First-principles data

Compound & Symmetry & Case & Functional & Remark & Result & expt. \\
\hline
tetragonal Al$_{2}$CuIr & P4/mmm & - & DFT-PBEsol & - & lowest zone-centre optic mode frequency (negative when imaginary) 120.7 1/cm; ab-plane electron-phonon resistivity at 300 K 12.39 μΩ-cm; c-axis ρ$_{e}$-ph at 300 K 10.53 μΩ-cm; electron-phonon coupling constant λ 0.471; electron mean free path λ (300 K) 17.03 nm & - \\
2H β-gallium selenide & - & - & DFT-r2SCAN & - & effective hole mass m$_{h}$* along the direction of largest mass 1.45 m₀; VB1–VB2 splitting at the VBM 1.23 eV; smallest splitting between the lowest and next conduction bands near the conduction band minimum 0.21 eV; minimum energy spacing between the highest and second-highest valence bands near the band edge 1.05 eV; r2SCAN-calculated average conduction-band effective mass parallel to the layers 0.18 m₀ & hole mass = 0.8 m_e (hexagonal, in the basal plane) \\
Ba2CrO4 & Cmce & - & r²SCAN+U & - & largest altermagnetic splitting between spin-up and spin-down bands 0.15 eV; average altermagnetic (AM) splitting of opposite-spin bands 0.031 eV; E(lowest non-altermagnetic order) − E(lowest altermagnetic order) -0.2 meV per magnetic atom & - \\
NaReO4 & I41/a & - & DFT-r2SCAN & - & volumetric mass density 5.49 g cm⁻³; energy relative to the most stable decomposition products -191 meV per atom; cohesive energy of the solid 5.31 eV per atom & density = 5.24 g/cm³ \\
rhombohedral As$_{2}$NbS$_{2}$ & R3m & - & anisotropic Eliashberg theory in PBEsol & - & superconducting critical temperature T$_{c}$ (anisotropic Migdal–Eliashberg) 7.3 K & - \\
trigonal C$_{2}$Ta$_{3}$Te$_{2}$ & P-3m1 & - & r²SCAN+rVV10 & - & heat of formation -0.5 eV per atom & - \\
trigonal MgPo$_{2}$SbY$_{2}$ & P-3m1 & - & DFT-PBEsol & - & electron-phonon resistivity at 300 K 34 μΩ-cm & - \\
Ruddlesden-Popper strontium orthotitanate & I4/mmm & (001) plane strained biaxially by -1% & DFT-r2SCAN & - & calculated smallest valence-to-conduction band gap at the same k-point 2.655 eV & - \\
orthorhombic lead iodide & Pnma & - & DFT-r2SCAN & - & optical dielectric constant 6.31 & PbI2 (2H, P-3m1): electronic permittivity = 6.1 (in the basal plane) \\
tetragonal ordered Sc$_{0.5}$In$_{0.5}$N & P4/mmm & at p = 3 GPa & DFT-PBEsol & doubtful & electron effective mass 0.12 m₀ & - \\
monoclinic S$_{3}$SbSnTl & Cc & - & DFT-r2SCAN & - & atomic volume 28 Å³/atom & - \\
rhombohedral ordered Ga$_{0.25}$Sc$_{0.25}$Al$_{0.5}$N & R-3m & - & PET-MAD-S 1.6 (machine-learned potential) & - & atomic volume 9 Å³/atom & - \\
trigonal CuIr & P-3m1 & - & DFT-r2SCAN & - & density of electronic states g(E) within roughly 0.2 eV on either side of the Fermi level 0.815 states/eV per atom; Fermi velocity averaged over the Fermi surface 4.342 10⁵ m/s; unscreened plasma energy averaged over polarisation directions 6.486 eV; ħω_p,ab 6.582 eV; unscreened plasma frequency along c 6.289 eV; orientation-averaged ρλ product 6.723 10⁻¹⁶ Ω m² & - \\
hexagonal Ca$_{2}$CuP$_{3}$Zn$_{2}$ & P6$_{3}$/mmc & - & DFT-HSE06 & - & calculated energy gap 0.9 eV & - \\
antifluorite potassium telluride & - & - & DFT-PBEsol & - & Hill shear modulus 6.96 GPa; E$_{VRH}$ 17.99 GPa; elastic stiffness c11 24.19 GPa; elastic stiffness c12 9.49 GPa; elastic stiffness c44 6.72 GPa & - \\
FeCoRuGe & P4/nmm & - & DFT-r2SCAN & - & volumetric mass density 9.61 g cm⁻³; energy relative to the most stable decomposition products 28 meV per atom; cohesive energy of the solid 5.11 eV per atom; total density of states (TDOS) at E$_{F}$ 0.19 per eV per atom & - \\